First-principles data

## Nb$_{6}$AuAl intermetallic (Pm-3, cubic)
r2SCAN results
formation energy from the elements: -0.18 eV/atom

## barium strontium iridium oxide Ba$_{2}$SrIrO$_{6}$ (C2/m, monoclinic)
r2SCAN results
dω_max/dP: 7.2 cm-1/GPa
Gruneisen parameter of the highest phonon mode: 1.07
smallest Gruneisen parameter of phonon modes at 50 cm-1 and above: 0.23
volumetric elastic modulus: 113 GPa

## strontium calcium hafnium oxide SrCaHf$_{2}$O$_{6}$ (Pmn2$_{1}$, orthorhombic)
HSE06+BSE results
exciton binding energy (lowest direct state): 0.652 eV
E$_{X}$ (lowest bright state): 5.431 eV
n at 589 nm including e–h interaction: 2.045

## InYSn2 (P4/mmm)
HSE06 results
atomic volume: 25.4 Å^3/atom

## magnesium chromium oxide Mg$_{2}$CrO$_{4}$ (C2/c, monoclinic)
r²SCAN+U results
magnetization: 0.32 T

## Sr2Ti4O9F2 (C2/m)
r2SCAN results
Fröhlich coupling constant α for electrons: 4.50
electron polaron binding energy: 368 meV
hole Fröhlich coupling constant: 4.90
polaronic binding energy of a hole: 413 meV
average energy of the polar longitudinal-optic modes: 78 meV

## NaMoSbO5 (P21/c)
r2SCAN results
G: 19.5 GPa
E-modulus: 50.6 GPa
Poisson's ratio σ: 0.30
D$_{calc}$: 4.15 g/cm^3
bulk modulus −V(∂P/∂V): 40.6 GPa
A$_{U}$: 0.87

## SrCa5Bi6 (P2/m)
r²SCAN+rVV10 results
unscreened plasma frequency: 3.82 eV
square root of the mean-square Fermi velocity: 7.95 ×10⁵ m/s
resistivity–mean free path product (ρλ): 28.6 ×10⁻¹⁶ Ω m²
ħω_p,min: 2.37 eV
largest principal value of ω$_{p}$: 5.53 eV
ρλ product along the best axis: 14.1 ×10⁻¹⁶ Ω m²

## magnesium cadmium zinc oxide MgCdZn$_{2}$O$_{4}$ (Cmmm, orthorhombic), +2.25% [010]/[001] shear strain
LDA (VWN) results
calculated smallest valence-to-conduction band gap at the same k-point: 0.905 eV

## potassium cadmium nickel fluoride K$_{3}$CdNi$_{2}$F$_{9}$ (P-3m1, trigonal)
r²SCAN+U results
Néel point: 64 K
T$_{MFA}$: 126 K
Curie-Weiss temperature θ$_{CW}$: -141 K
spin wave (SW) bandwidth W$_{SW}$: 32 meV
maximum magnon velocity v$_{max}$: 11 km s⁻¹
smallest spin wave velocity: 7.5 km s⁻¹

## Fm-3m ErAs(100) on I4/mmm Ca4Bi2O(001)
r²SCAN+rVV10 results
remark: this method failed a lab check: work of separation
work of separation: 0.616 J/m^2

## copper mercury tin sulfide Cu$_{2}$HgSnS$_{4}$ (I-42m, tetragonal), (001)-plane biaxial strain: -3%, cell clamped out of plane
r2SCAN results
energy relative to the unstrained structure: 20.66 meV/atom
average in-plane stress (σ$_{xx}$ + σ$_{yy}$)/2 (tensile > 0): -5.322 GPa

## Y3Rh (Pnma)
PET-OMAD-S (machine-learned potential) results
atomic volume: 25.9 Å^3/atom

## cesium magnesium bromide Cs$_{2}$MgBr$_{4}$ (I4/mmm, tetragonal)
HSE06+BSE results
exciton binding energy (lowest direct state): 0.784 eV
E$_{X}$ (lowest bright state): 4.321 eV
n at 589 nm including e–h interaction: 1.906

## barium osmium bismuth oxide Ba$_{2}$OsBiO$_{6}$ (R-3, rhombohedral), pressurized to 6 GPa
vdW-DF2 results
remark: not the ground state
atomic volume: 16.1 Å^3/atom

## titanium tantalum carbide TiTa$_{5}$C$_{6}$ (C2/m, monoclinic), (131) surface plane
r2SCAN results
vacuum work function: 3.53 eV

## strontium gallium oxide SrGa$_{2}$O$_{4}$ (P2$_{1}$/c, monoclinic), antisite Ga on the Sr sublattice (GaSr), at (0.46, 0.74, 0.15), Wyckoff 4e, for the growth condition that minimizes the defect's E$_{f}$
r²SCAN with HSE06 band edges results
formation energy with the Fermi level at midgap: 1.21 eV

## RuSi2 (Cmce), electrons
r²SCAN + spin-orbit coupling results
remark: The undoped crystal's own electrons and holes change the coefficient by 10 μV/K or more up to 10¹⁸ per cm³ at 600 K and up to 10¹⁹ at 900 K, and the second set's often at heavier doping and lower temperature too. Those values, of which some even have their sign reversed, hang on the gap, and on giving electrons and holes the same relaxation time. HSE06 gives these bands a gap of 1.13 eV
thermoelectric power at 900 K and a carrier density of 1e+18 cm⁻³: 200 uV/K
thermoelectric power at 900 K and a carrier density of 1e+19 cm⁻³: -545 uV/K
thermoelectric power at 900 K and a carrier density of 1e+20 cm⁻³: -421 uV/K
thermoelectric power at 900 K and a carrier density of 1e+21 cm⁻³: -229 uV/K

## LaBiO$_{2}$Te (I4mm, tetragonal)
HSE06 + spin-orbit coupling results
n$_{i}$(600 K): 4.7e+15 per cm³
n$_{i}$(900 K): 2.7e+17 per cm³

## ordered Ba$_{0.2}$Ca$_{0.8}$Au (P4/mmm, tetragonal)
r2SCAN results
remark: metallic, and in good metals electrons carry most of the heat
Pugh ratio (K/G): 2.54
compressional wave velocity: 3.02 km s⁻¹
transverse sound velocity: 1.53 km s⁻¹
average sound speed v$_{avg}$: 1.72 km s⁻¹
Debye temperature θ$_{D}$: 175 K
lower limit of lattice thermal conductivity: 0.40 W/(m K)

## Mg14ZnMnO16 (Pmmm)
r²SCAN+U results
pressure coefficient of the band gap dE_g/dP: 23.6 meV/GPa
calculated bandgap volume deformation potential α$_{V}$: -3.95 eV
log-log slope of magnetic moment versus volume: 0.05
bulk modulus −V(∂P/∂V): 167 GPa

## strontium yttrium iron oxide Sr$_{2}$YFeO$_{6}$ (Fm-3m, cubic)
HSE06 results
remark: not the ground state; without LO-TO splitting
highest Γ-point phonon frequency: 789 1/cm

## In4GaSn (P4/mmm)
r2SCAN results
calculated band gap: 0.00 eV

## RaAg2GeS4 (I222)
r2SCAN results
bulk modulus K: 37 GPa